compound	symmetry	theory	result
Sr6As2PI3	C2/m	r²SCAN+rVV10	Vzz at the As nucleus 3.61 ×10²¹ V/m²; ηQ(As) 0.00; magnitude of the As quadrupole coupling constant 27.2 MHz; highest As NQR frequency 13.6 MHz; Vzz at the P nucleus 1.52 ×10²¹ V/m²; ηQ(P) 0.01
C18H16IS8	P-1	r²SCAN+rVV10	Vzz at the I nucleus -3.48 ×10²¹ V/m²; ηQ(I) 0.80; magnitude of the I quadrupole coupling constant 57.8 MHz; highest I NQR frequency 15.8 MHz
La2HfRh3As4	P-4m2	DFT (r2SCAN)	Vzz at the La nucleus -0.57 ×10²¹ V/m²; ηQ(La) 0.54; magnitude of the La quadrupole coupling constant 2.83 MHz; highest La NQR frequency 0.589 MHz; Vzz at the Hf nucleus 9.15 ×10²¹ V/m²; ηQ(Hf) 0.00
Ni8In2P	P4/mmm	DFT (r2SCAN)	Vzz at the In nucleus -0.81 ×10²¹ V/m²; ηQ(In) 0.00; magnitude of the In quadrupole coupling constant 15.2 MHz; highest In NQR frequency 2.53 MHz; Vzz at the P nucleus 1.48 ×10²¹ V/m²; ηQ(P) 0.00
BaPt2As2	P2_1/m	DFT (r2SCAN)	Vzz at the Ba nucleus -3.07 ×10²¹ V/m²; ηQ(Ba) 0.20; magnitude of the Ba quadrupole coupling constant 17.5 MHz; highest Ba NQR frequency 8.83 MHz
La2MoO6	P21/c	DFT (r2SCAN)	Vzz at the La nucleus -12.5 ×10²¹ V/m²; ηQ(La) 0.42; magnitude of the La quadrupole coupling constant 62.0 MHz; highest La NQR frequency 13.1 MHz; Vzz at the Mo nucleus -3.48 ×10²¹ V/m²; ηQ(Mo) 0.47
W3MnB4	Pmm2	DFT (r2SCAN)	Vzz at the Mn nucleus -1.42 ×10²¹ V/m²; ηQ(Mn) 0.06; magnitude of the Mn quadrupole coupling constant 11.3 MHz; highest Mn NQR frequency 3.40 MHz
C18H26F12HgN2P2S2	P-1	r²SCAN+rVV10	Vzz at the N nucleus 0.82 ×10²¹ V/m²; ηQ(N) 0.59; magnitude of the N quadrupole coupling constant 0.407 MHz; highest N NQR frequency 0.366 MHz; Vzz at the P nucleus 0.77 ×10²¹ V/m²; ηQ(P) 0.08
BaCa2(AsO4)2	R-3	DFT (r2SCAN)	Vzz at the Ba nucleus -17.4 ×10²¹ V/m²; ηQ(Ba) 0.00; magnitude of the Ba quadrupole coupling constant 99.2 MHz; highest Ba NQR frequency 49.6 MHz; Vzz at the Ca nucleus 0.46 ×10²¹ V/m²; ηQ(Ca) 0.00
LaMgPd6	P4/mmm	DFT (r2SCAN)	Vzz at the La nucleus -2.59 ×10²¹ V/m²; ηQ(La) 0.00; magnitude of the La quadrupole coupling constant 12.9 MHz; highest La NQR frequency 2.77 MHz; Vzz at the Mg nucleus -0.17 ×10²¹ V/m²; ηQ(Mg) 0.00
CaLaNiAu	Amm2	DFT (r2SCAN)	Vzz at the Ca nucleus -0.77 ×10²¹ V/m²; ηQ(Ca) 0.93; magnitude of the Ca quadrupole coupling constant 0.760 MHz; highest Ca NQR frequency 0.148 MHz
Li2AgMnBr6	P1	r²SCAN+U+rVV10	Vzz at the Ag nucleus -3.52 ×10²¹ V/m²; ηQ(Ag) 0.16; Vzz at the Mn nucleus -1.47 ×10²¹ V/m²; ηQ(Mn) 0.29; magnitude of the Mn quadrupole coupling constant 11.7 MHz; highest Mn NQR frequency 3.46 MHz